Simulation summary

r2SCAN gives ferroelectric rubidium dihydrogen phosphate (Fdd2) an elastic constant C44 of 10.0 GPa, an elastic constant C55 of 10.7 GPa and an elastic constant C66 of 42.2 GPa.
r2SCAN with HSE06 band edges gives Ca incorporated on the Y sublattice (Ca(Y)) in yttrium thiophosphate (I41/acd) (8a (0, 0.25, 0.38)) a number of unpaired spins in charge state +1 of 0.00, a number of unpaired spins in charge state 0 of 1 and a number of unpaired spins in charge state -1 of 0.00.
HSE06 gives yttrium nitrate (P21/c) a calculated band-gap energy of 5.4 eV.
r2SCAN predicts that ScCu4Al (F-43m) has a softest optical mode frequency at q = 0 (negative if unstable) of 95.52 cm-1.
r2SCAN+SOC gives LaMg3Bi3 (R-3) (remark: The undoped crystal's own electrons and holes change the coefficient by 10 μV/K or more up to 10¹⁸ per cm³ at 600 K and up to 10¹⁹ at 900 K, and the second set's often at heavier doping and lower temperature too. Those values hang on the gap, and on giving electrons and holes the same relaxation time. r2SCAN usually makes a gap too narrow. HSE06 gives these bands a gap of 0.48 eV) a Seebeck tensor component Saa at room temperature without doping of -207 μV/K, a Seebeck tensor component Saa at 600 K without doping of -59 μV/K, a Seebeck tensor component Saa at 900 K without doping of -18 μV/K, an intrinsic c-axis thermopower at room temperature of 926 μV/K, an intrinsic c-axis thermopower at 600 K of 504 μV/K and an intrinsic c-axis thermopower at 900 K of 365 μV/K.
r2SCAN gives the Na3Ni7Al6O24(100) surface (Amm2) a surface IP of 4.8 eV.
r2SCAN+rVV10 with HSE06 band edges gives P4/nmm bismuth oxyiodide (001) deposited on P4/nmm lanthanum oxyfluoride (001), coincidence cell 3 a barrier height for holes going from the film to the substrate of -0.203 eV and a barrier height for electrons going from the substrate to the film of -4.59 eV.
HSE06+SOC gives hole transport in ordered CdTe0.25Se0.75 (R3m) a (S²σ/τ)_max at room temperature of 3.5 ×10¹⁰ W/(m K² s), a (S²σ/τ)_max at T = 600 K of 6.0 ×10¹⁰ W/(m K² s) and a (S²σ/τ)_max at T = 900 K of 8.3 ×10¹⁰ W/(m K² s).
r2SCAN+rVV10 predicts that NbNiTe5 (Cmcm) has a shear modulus of elasticity of 18.3 GPa, a Young's modulus of 47.2 GPa, a lateral contraction ratio ν of 0.29, a density of 7.04 g/cm3, a bulk modulus of elasticity of 31.8 GPa and a universal anisotropy index A^U of 7.0.
r2SCAN predicts that Sc2AuSi (Amm2) has a cell volume per atom of 20 Å³/atom.
r2SCAN predicts that GdBi2O4Cl (P4/mmm) has an E_above_hull of 0.0 meV per atom, a cohesion energy of 4.85 eV/atom, a density of 8.23 g/cm3 and an E_form (SOC) of -2.082 eV/atom.
r2SCAN shifted to the HSE06 gap predicts that Fr2NiH4 (P42/mnm) has a long-wavelength limit of the optical refractive index n∞ of 1.75, an electronic part of the relative permittivity (εel) of 3.05, a n at 589 nm of 1.81, a double refraction at long wavelengths of 0.006, a refractive-index anisotropy at 589 nm of 0.024 and a Vd of 15.